Calculated properties

- TaNbI6Br2 (C2), +1.5% uniaxial strain along [010], other dimensions held: MN12-SX calculated band gap 1.20 eV
- intermetallic Sc2Mg3Al2 (Cmmm, #65): r²SCAN permittivity at 633 nm (ε1) -12, permittivity at 633 nm (ε2) 22
- intermetallic CaPd4In6 (P-6m2, #187): r²SCAN mean Bader basin volume (Ca) 15.8 Å³, mean Bader basin volume (Pd) 22.0 Å³, mean Bader basin volume (In) 20.9 Å³
- lithium titanium tin oxide Li8TiSnO8 (Amm2, #38): G0W0+BSE binding energy of the lowest direct exciton 1.512 eV, energy of the lowest bright exciton 4.765 eV, refractive index at 589 nm with excitons 1.775
- cesium potassium zinc chloride CsK3Zn4Cl12 (R32, #155): r²SCAN+rVV10 electrons per atom (filled shells, Cl 3p) 5.7, band centre from the valence band top (filled shells, Cl 3p) -0.81 eV
- MgB2SiO6 (R-3): TASK (remark: doubtful) hole mass (harmonic mean over directions) 1.412 m_e
- B2 ruthenium monoaluminide, uniaxial strain ε = -1.2% along [001]: PBEsol density of states within about 0.2 eV of the Fermi level 0.772 states/eV per atom, mean Fermi velocity 5.695 10⁵ m/s, Drude plasma energy (mean over directions) 7.942 eV, Drude plasma energy (in the basal plane) 7.919 eV, Drude plasma energy (along c) 7.989 eV, resistivity times mean free path, ρλ (mean over directions) 5.462 10⁻¹⁶ Ω m²
- double perovskite Ba2LiIO6: r²SCAN electrons per atom (filled shells, Ba 5p) 5.9, band centre from the valence band top (filled shells, Ba 5p) -10.17 eV, electrons per atom (filled shells, I 5p) 1.4, band centre from the valence band top (filled shells, I 5p) -5.69 eV, electrons per atom (filled shells, O 2p) 5.2, band centre from the valence band top (filled shells, O 2p) -1.93 eV
- Ag2HgGeTe4 (I-4): r²SCAN+D3(BJ)+SOC volume 31.7 Å³/atom
- indium vanadium oxide In3VO6 (R-3, #148): r²SCAN+U shifted to the HSE06 gap refractive index at long wavelengths 2.04, electronic permittivity 4.16, refractive index at 589 nm 2.12, birefringence at long wavelengths 0.044, birefringence at 589 nm 0.073, onset of direct absorption at 1 per μm 2.55 eV
- strontium titanium technetium oxide Sr15Ti6Tc4O35 (Immm, #71): r²SCAN formation energy -3.06 eV/atom
- calcium copper fluoride CaCu2F6 (C2/m, #12): r²SCAN bulk modulus 56 GPa
- Sr3B2S6 (C2/c, #15): r²SCAN + spin-orbit coupling valence spin splitting 0.00 meV, valence spin splitting coefficient α 0.00 eV Å, conduction spin splitting 0.00 meV, conduction spin splitting coefficient α 0.00 eV Å
- F-43m cadmium telluride (110) covered by Cmcm Pd3Te2(010): r²SCAN+rVV10 with HSE06 band edges (remark: this method failed a lab check: a barrier's change between two metals on one substrate) electron barrier 0.451 eV, hole barrier 0.840 eV
- Y5Zn4Al (P4/mmm), (110) surface, ending in Y5Zn4Al over Y5Zn4Al: r²SCAN work function 3.63 eV
- LaAu8Bi3 (R3m): r²SCAN interband ε2 (0.5 eV) 49, interband ε2 (0.75 eV) 52, interband ε2 (1 eV) 45, interband ε2 (1.25 eV) 36, interband ε2 (1.5 eV) 41, interband ε2 (2 eV) 29
- α-calcium metal, (100) face, outermost layer Ca, subsurface Ca: r²SCAN surface energy 0.49 J/m2
- melilite-type ZnSr2Ge2OS6, holes in the valence band: r²SCAN + spin-orbit coupling Seebeck coefficient at 300 K (doping 1e+18 per cm³) 695 μV/K, Seebeck coefficient at 300 K (doping 1e+19 per cm³) 497 μV/K, Seebeck coefficient at 300 K (doping 1e+20 per cm³) 300 μV/K, Seebeck coefficient at 300 K (doping 1e+21 per cm³) 119 μV/K
- Cs2PoCl2Br4 (I4/mmm, #139), (101) face, 12.5 Å thin film: HSE06 calculated smallest direct gap 3.789 eV
- trirutile nickel tantalate, cell and ions relaxed in r2SCAN+U: PBE0 calculated least direct gap 5.27 eV
- F-43m SiGe(110) deposited on Fm-3m argon(100): r²SCAN+rVV10 with HSE06 band edges valence offset (film less substrate) 5.97 eV, conduction offset (film less substrate) -3.43 eV
- 4H-carborundum (P63mc, #186), Cl dopant on a C site complexed with a vacancy on the C sublattice: HSE06 (remark: Cl_C–v_C(+5) may not be converged) net spin moment (charge +5) 0 μB
- intermetallic AgZn4Ga (C2/m, #12): r²SCAN states at the Fermi level per eV per atom of its element (Ag 4d) 0.046, states at the Fermi level per eV per atom of its element (Zn 3d) 0.008, states at the Fermi level per eV per atom of its element (Ga 4s) 0.075, states at the Fermi level per eV per atom of its element (Ga 4p) 0.37
- Ta5W3 (Cmmm): r²SCAN interband ε2 (3 eV) 17, interband ε2 (5 eV) 17